DFT results

Cd2MnS3 (P63mc) by PBEsol (remark: not the ground state) → unit cell volume (12 atoms) 281.4 Å³
V5Hf3N8 (Pmm2, no. 25) by PET-OMat-S (machine-learned potential) → unit-cell volume (16 atoms) 156.6 Å³